Computed values

In the lab, InN (P63mc) shows a Debye temperature of 660 K (calorimetric, fit over narrow temperature range, heat capacity Debye fit). With DFT-r2SCAN, we obtain for indium mononitride (F-43m) a Poisson's ratio (Hill average) of 0.325, a longitudinal speed of sound in a polycrystal of 5.589 km/s, a transverse speed of sound in a polycrystal of 2.845 km/s and an elastic Debye temperature of 379.4 K. With DFT-r2SCAN, we obtain for a neutral N vacancy (site 2 of 2) in BaCuN (P-1) (36-atom cell) a mean outward shift of the defect site's first shell of neighbours of -0.048 Å and a largest shift of a host atom of 0.126 Å. With DFT-PBEsol, we obtain for LaCsS2O8 (P-3m1) a shear modulus (Hill average) of 10.66 GPa, a Young's modulus (Hill average) of 27.28 GPa, an elastic constant C11 of 49.12 GPa, an elastic constant C12 of 24.10 GPa and an elastic constant C13 of 9.84 GPa. With DFT-r2SCAN, we obtain for RhPt9Zn2 (P4/mmm) an electrons per atom (filled shells, Rh 4d) of 8.2, a band centre from the Fermi level (filled shells, Rh 4d) of -2.82 eV, an electrons per atom (filled shells, Pt 5d) of 9.0, a band centre from the Fermi level (filled shells, Pt 5d) of -3.47 eV, an electrons per atom (filled shells, Zn 3d) of 10 and a band centre from the Fermi level (filled shells, Zn 3d) of -7.22 eV. With DFT-r2SCAN, we obtain for Zr6CuSn (Pm-3) a volume of 21.2 Å³/atom. Calculations on the silver hafnium sulfide Ag2HfS3 (Cmce) with r2SCAN with spin–orbit coupling yield a valence spin splitting of 0.00 meV, a valence spin splitting coefficient α of 0.00 eV Å, a conduction spin splitting of 0.00 meV and a conduction spin splitting coefficient α of 0.00 eV Å. With DFT-r2SCAN, we obtain for MoSi2-type PdZr2 (I4/mmm) (+4.5% shear, axes [110] and [001]) a mean distance to the nearest neighbour of 2.821 Å, a shortest distance from Zr to its first shell of neighbours of 2.821 Å and a longest distance from Zr to its first shell of neighbours of 3.702 Å. With RPBE, we obtain for a (001)-oriented La2GeSi surface (P21/m) an adsorption energy of N by RPBE of -0.80 eV. With r2SCAN+rVV10 with HSE06 band edges, we obtain for I4/mmm Sm2O2Te(103) on I-42d CuGaSe2(101) (remark: 4f levels left out) a valence offset (film less substrate) of 0.363 eV and a conduction offset (film less substrate) of 1.02 eV. With DFT-r2SCAN, we obtain for LaMg2Pd9 (P4/mmm) a states at the Fermi level per eV per atom of its element (La 5d) of 0.52, a states at the Fermi level per eV per atom of its element (La 4f) of 0.031 and a states at the Fermi level per eV per atom of its element (Pd 4d) of 0.77. Calculations on MgV8P12O48 (P1) with r2SCAN+U yield a magnetisation of 0.084 T. With r2SCAN+rVV10 with HSE06 band edges, we obtain for Cmc21 Ca3Ti2O7(100) on Cmcm Ta3N5(110), fit 2 a valence offset (film less substrate) of -2.06 eV and a conduction offset (film less substrate) of -0.265 eV. With r2SCAN+rVV10, we obtain for TiAl(101) on top of Ni(111) a work of separation of 4.74 J/m², a shortest distance across of 2.27 Å and a contact potential of -0.540 eV. With r2SCAN+rVV10, we obtain for C10H11Cl2NO2 (Pc) a field gradient Vzz (N) of -2.71 ×10²¹ V/m², a field gradient's asymmetry (N) of 0.10, a quadrupole coupling size (N) of 1.34 MHz and a highest NQR line (N) of 1.04 MHz. With DFT-HSE06, we obtain for C5H3Ag2N2O5V (P-1) a calculated least direct gap of 2.93 eV and a calculated band gap with spin-orbit coupling of 2.90 eV. Calculations on Pb2HfNbO6 (P4/mmm) (P4/mmm order with 33% unlike pairs) with DFT (LDA) yield a density of states within about 0.4 eV of the Fermi level of 0.333 states/eV per atom.